First-principles data

Task: estimate the TM result for tetragonal NiCuSn4 intermetallic (space group P4/mmm, #123).
Answer: cell volume (6 atoms) 123.2 Å³

Q: What does Stillinger-Weber (force field) give for monoclinic Zn3HgTe3S (space group Cm, #8)?
A: The conventional cell volume is 436.6 Å³ and the number of formula units Z is 2.

Q: What does r2SCAN+rVV10 give for In3Te2Se2 (space group R-3m)?
A: The unit-cell volume (hexagonal axes, Z = 3) is 591.6 Å³ and the volume per atom is 28.17 Å³.

Task: estimate the PBEsol result for Ba3Hf2TiO9 (space group P4/mmm).
Answer: volume of the conventional unit cell (15 atoms) 208.5 Å³

Q: What does r2SCAN+rVV10 give for orthorhombic CsDy2Ag3Te5 (cesium dysprosium silver telluride) (space group Cmcm, #63)?
A: The cell volume V is 1354 Å³ and the number of atoms in the cell is 44.

Q: What does rVV10 give for Hf4TiS5Se5 (space group P3m1)?
A: The cell volume is 354.8 Å³, the number of formula units Z is 1 and the volume per atom is 23.65 Å³.

Q: What does r2SCAN give for monoclinic TiRe2O6 (titanium rhenium oxide) (space group C2/m, #12)?
A: The cell volume is 187.2 Å³ and the number of formula units Z is 2.

Q: What does r2SCAN+rVV10 give for cubic Cs4GeTe4 (space group P-43n, #218)?
A: The cell volume V (72 atoms) is 3475 Å³.

Q: What does r2SCAN give for monoclinic La2YRhO6 (lanthanum yttrium rhodium oxide) (space group Pc, #7)?
A: The volume of the unit cell (Z = 4) is 553.2 Å³ and the volume per atom is 13.83 Å³.

Task: estimate the rVV10 result for rhombohedral In2S2Se (space group R-3m, #166).
Answer: unit cell volume (hexagonal axes, 15 atoms) 363.0 Å³

Q: What does r2SCAN give for tetragonal Si3P4 (space group I-42m, #121)?
A: The unit cell volume is 266.4 Å³, the number of formula units Z is 2 and the volume per atom is 19.03 Å³.

Q: What does r2SCAN give for rhombohedral Sb3AsAg4Se8 (space group R-3m, #166)?
A: The unit cell volume (hexagonal axes, Z = 3) is 1116 Å³ and the volume per atom is 23.26 Å³.

Q: What does PET-OMat-S+D3(BJ) (machine-learned potential) give for BaAg2SiS3Se (space group P1)?
A: The cell volume (8 atoms) is 185.6 Å³.

Q: What does WC give for cubic Ti (space group Fm-3m, #225)?
A: The unit cell volume (4 atoms) is 66.58 Å³ and the volume per atom is 16.65 Å³.

Task: estimate the r2SCAN result for trigonal BiGeSbO6 (space group P312, #149).
Answer: unit-cell volume 114.8 Å³, number of atoms in the cell 9 and volume per atom 12.75 Å³

Q: What does PET-OMat-S (machine-learned potential) give for tetragonal LaC2 (space group I4/mmm, #139)?
A: The volume of the unit cell (Z = 2) is 102.6 Å³.